DFT results

Formula; Space group; Case; Functional; Remark; Result
IrO8Rb3Sr3; R-3m, no. 166; -; r²SCAN; -; "states at the Fermi level per eV per atom of its element (Sr 4d) 0.031; states at the Fermi level per eV per atom of its element (Ir 5d) 1.71; states at the Fermi level per eV per atom of its element (O 2p) 0.71"
AlCMnY2; P4/mmm, no. 123; -; r²SCAN; -; "shear modulus 66.2 GPa; Young's modulus 159 GPa; Poisson ratio 0.20; density 4.65 g/cm³; hydrostatic bulk modulus 87.8 GPa; universal anisotropy index 0.52"
IrNiTa2; P4/mmm, no. 123; -; r²SCAN; -; formation energy -0.4 eV/atom
MgZnSe2; Pmc21; Li on Zn's site; r²SCAN+rVV10 with HSE06 band edges; further charges may be stable; "zero phonon line (electron capture at charge 0) 2.43 eV; relaxation energy (electron capture at charge 0) 0.45 eV; mean phonon energy (electron capture at charge 0) 28 meV; lower bound on the Huang Rhys factor (electron capture at charge 0) 16.2; classical barrier to nonradiative capture (electron capture at charge 0) 2.15 eV; emission peak if radiative (electron capture at charge 0) 1.98 eV"
Rh4Sn3Sr2; Cmce, no. 64; -; r²SCAN; -; "unscreened plasma energy of free electrons 2.54 eV; least unscreened plasma energy over polarisations 2.42 eV; lowest plasmon 12.69 eV; plasmonic quality −ε1/ε2 at 633 nm 0.28; sunlight absorbed by an opaque piece 41 %; daylight through a 10 nm film 30 %"
In2Pd; I4/mcm, no. 140; (100) in-plane biaxial strain of +1.6%, no out-of-plane cell relaxation; GGA-PBEsol; -; lowest optical phonon at the zone centre (negative if imaginary) 73.94 cm⁻¹
(110)-oriented Ba2CaSr surface; F-43m, no. 216; 16.6 Å thick layer; r²SCAN+SOC; doubtful; density of states within about 0.2 eV of the Fermi level 1.465 states/eV per atom
SrLaGa3O7; Cmm2; Si on Ga's site, site 4d at 0.14 0 0.48, in the growth that favours it most; r²SCAN with HSE06 band edges; further charges may be stable; "formation energy with Fermi level at valence band top (charge +1) -3.48 eV; formation energy with Fermi level at valence band top (charge -1) 5.79 eV"
FePtCoNi5; P4/mmm; -; GGA-PBEsol; -; lowest optical phonon at the zone centre (negative if imaginary) 121.6 cm⁻¹
a-As39Se61; -; -; r²SCAN+rVV10; "a learned potential made the glass; this method failed its lab check; its conductivities tend to be low"; Allen-Feldman thermal conductivity (600 K) 0.149 W/(m K)
C14H18O4; P2_1, no. 4; -; r²SCAN+rVV10; -; "nearest neighbours (C–H) 1.08 Å; nearest neighbours (C–O) 1.21 Å; nearest neighbours (C–C) 1.39 Å"
Cu2Rh3Y; P6/mmm, no. 191; -; r²SCAN; -; "mean Bader basin volume (Y) 15.1 Å³; mean Bader basin volume (Rh) 18.2 Å³; mean Bader basin volume (Cu) 12.6 Å³"
La2RuRh3P4; P-4m2; (100) surface, ending in LaRh2P2 over LaRuRhP2; r²SCAN; -; work function 3.9 eV
(110)-oriented AlAu4Y5 surface; P4/mmm, no. 123; 7.5 Å thick layer; GAM; doubtful: it includes the strain energy of another functional's geometry; surface energy 1.1 J/m2
(11-20)-oriented PdRh2Ru surface; R-3m, no. 166; 4.0 Å thick layer; GGA-PBEsol; -; surface energy 2.7 J/m2
AmF2O2Rb; R-3m, no. 166; (11-20) in-plane biaxial strain of +2.25%, no out-of-plane cell relaxation; HSE06; -; largest spin moment on one atom 3.526 μB
CdF6LaRb; P312, no. 149; -; HSE06+BSE; doubtful; "binding energy of the lowest direct exciton 1.946 eV; energy of the lowest bright exciton 5.206 eV; refractive index at 589 nm with excitons 1.498"
(0001)-oriented tungsten sulfide selenide surface; P-3m1, no. 164; -; r²SCAN+rVV10; -; surface energy 0.2 J/m2
orthorhombic Rb2PtS2(011)/monoclinic CaGa4O7(110) stack; -; -; r²SCAN+rVV10 with HSE06 band edges; -; "valence offset (film less substrate) 3.43 eV; conduction offset (film less substrate) 1.35 eV"
Cu3RbS2; C2/m, no. 12; -; r²SCAN; -; "vibrational free energy (50 K) 26 meV/atom; vibrational free energy (100 K) 20 meV/atom; vibrational free energy (200 K) -4 meV/atom; vibrational free energy (298 K) -40 meV/atom; vibrational free energy (600 K) -191 meV/atom; vibrational free energy (1000 K) -452 meV/atom"
HfCu4Al3; P4/mmm; -; MS-B86bl; -; density of states within about 0.2 eV of the Fermi level 0.291 states/eV per atom
LuN2V; R-3m, no. 166; -; PBEsol+DMFT at 600 K; -; magnetic ions' share of the states at the poorer edge of the gap by DMFT, taken as 0 if there is no gap or a wide band sets it 0.00 %
Zn2Ga2Sn; I4/mmm; -; r²SCAN; -; "field gradient Vzz (Ga) -4.55 ×10²¹ V/m²; field gradient's asymmetry (Ga) 0.00; quadrupole coupling size (Ga) 18.8 MHz; highest NQR line (Ga) 9.41 MHz; field gradient Vzz (Sn) 4.53 ×10²¹ V/m²; field gradient's asymmetry (Sn) 0.00"
Al2PbS4; Cccm, no. 66; temp. 300 K; r²SCAN; -; "lattice thermal conductivity within one 100 nm grain (a) 2.6 W/(m K); lattice thermal conductivity within one 100 nm grain (b) 0.49 W/(m K); lattice thermal conductivity within one 100 nm grain (c) 0.47 W/(m K)"
Ba2O5W; Pnma, no. 62; temp. 300 K; r²SCAN; -; "cubic forces at classical thermal displacements percent of harmonic 17; four phonon percent of heat carrying phonons scattering 10; tunnelling percent of conductivity 31"
rhombohedral aluminium trifluoride; -; -; r²SCAN; -; nearest neighbours (Al–F) 1.80 Å
MnMoO6Ta; P4_2nm, no. 102; -; r²SCAN+U; -; "quadrupole coupling size (Ta) 1830 MHz; highest NQR line (Ta) 357 MHz; field gradient Vzz (Mo) -3.34 ×10²¹ V/m²; field gradient's asymmetry (Mo) 0.71; quadrupole coupling size (Mo) 1.78 MHz; highest NQR line (Mo) 0.493 MHz"
CsAu3S2; P-3m1; electrons; HSE06 with spin–orbit coupling; -; "Seebeck coefficient at 900 K (doping 1e+18 per cm³) -667 μV/K; Seebeck coefficient at 900 K (doping 1e+19 per cm³) -470 μV/K; Seebeck coefficient at 900 K (doping 1e+20 per cm³) -282 μV/K; Seebeck coefficient at 900 K (doping 1e+21 per cm³) -125 μV/K"
Ag2HfLiNaS4; P-42m, no. 111; -; GGA-PBEsol; without LO-TO splitting; highest zone-center phonon 428 cm-1
O6Te2Ti; P2_1/c, no. 14; negative charge carriers (e⁻); HSE06 with spin–orbit coupling; -; "Seebeck coefficient at 600 K (doping 1e+18 per cm³) -630 μV/K; Seebeck coefficient at 600 K (doping 1e+19 per cm³) -434 μV/K; Seebeck coefficient at 600 K (doping 1e+20 per cm³) -254 μV/K; Seebeck coefficient at 600 K (doping 1e+21 per cm³) -130 μV/K"
Hf2Cu/Si(110) interface; -; -; r²SCAN with HSE06 band edges; this method failed its lab check; "electron barrier 0.32 eV; hole barrier 0.80 eV"
B3CaGaO7; Cmme, no. 67; temp. 300 K; r²SCAN; -; "lattice thermal conductivity (a) 7.4 W/(m K); lattice thermal conductivity (b) 9.7 W/(m K); lattice thermal conductivity (c) 7.2 W/(m K)"